Fe2BiScO6 (R3) was studied in LDA, where its unit-cell volume (hexagonal axes) equals 317.3 Å³ and its number of formula units Z equals 3.

Within PBEsol, NbTi3Si2 (Fmm2) is found to have a unit cell volume of 367.0 Å³, a number of formula units Z of 4 and a volume per atom of 15.29 Å³.

Hf2Zn (I4/mmm) was studied in PBEsol, where its unit cell volume equals 114.3 Å³, its number of atoms in the cell equals 6 and its volume per atom equals 19.05 Å³.

TiSi3O8 (Immm) was studied in rigid-ion Morse (force field), where its unit cell volume (24 atoms) equals 213.0 Å³.

Bi3AsAl4O12 (R3m) was studied in MACE-MPA-0 (machine-learned potential), where its unit-cell volume (hexagonal axes, 60 atoms) equals 707.8 Å³ and its volume per atom equals 11.80 Å³.

AuGeAs (P3m1) was studied in optB86b-vdW, where its unit cell volume equals 58.42 Å³, its number of formula units Z equals 1 and its volume per atom equals 19.47 Å³.

VInO2 (R-3m) was studied in PBEsol, where its cell volume V (hexagonal axes) equals 155.3 Å³ and its number of atoms in the cell equals 12.

Within r²SCAN, Pb2Zr6C5 (P-3m1) is found to have a volume of the unit cell (13 atoms) of 210.9 Å³.

PrC12Br2 (Immm) was studied in r2SCAN+rVV10, where its cell volume V (Z = 4) equals 843.0 Å³.

Ru5W3B2 (P4/mbm) was studied in r2SCAN+rVV10, where its cell volume (20 atoms) equals 254.6 Å³ and its volume per atom equals 12.73 Å³.

Na3AsS4 (Pmn21) was studied in r²SCAN, where its cell volume V equals 432.6 Å³ and its number of formula units Z equals 2.

Mg2Cu (Pnma) was studied in LDA, where its conventional cell volume equals 199.1 Å³ and its number of atoms in the cell equals 12.

ScSiS3 (R-3) was studied in HSE06+D3, where its unit cell volume (hexagonal axes, Z = 6) equals 650.2 Å³.

Within r2SCAN+rVV10, SmNa3Br6 (R-3) is found to have a conventional cell volume (hexagonal axes, Z = 3) of 929.4 Å³ and a volume per atom of 30.98 Å³.

orthorhombic-I ZrO2 was studied in PBEsol, where its unit cell volume equals 267.8 Å³ and its number of formula units Z equals 8.

InGaZnO4 (R3m) was studied in PBEsol, where its conventional cell volume (hexagonal axes, 21 atoms) equals 244.7 Å³.

Within PBE, In2Au3Tm (P-3m1) is found to have a unit cell volume of 126.8 Å³, a number of formula units Z of 1 and a volume per atom of 21.14 Å³.

TiBa2SiO6 (P-3m1) was studied in r²SCAN, where its unit cell volume equals 139.0 Å³ and its number of formula units Z equals 1.

AgH4YO4 (P2/m) was studied in MACE-MPA-0+D3(BJ) (machine-learned potential), where its volume of the conventional unit cell equals 106.3 Å³ and its number of formula units Z equals 1.

Within r²SCAN, La3B2 (Cmmm) is found to have a cell volume of 249.1 Å³ and a number of atoms in the cell of 10.

Within LDA, Si3GeO8 (P3m1) is found to have a cell volume (12 atoms) of 214.7 Å³ and a volume per atom of 17.89 Å³.

Within PET-MAD-S 1.6 (machine-learned potential), Ba2IrCuAl4 (Amm2) is found to have a volume of the conventional unit cell (16 atoms) of 378.5 Å³.

Within AM05, Ag3K2RbC6 (C2/m) is found to have a unit cell volume (Z = 2) of 610.0 Å³.

Within PBEsol, AlZn3MgLi (R3m) is found to have a cell volume V (hexagonal axes) of 288.1 Å³, a number of formula units Z of 3 and a volume per atom of 16.00 Å³.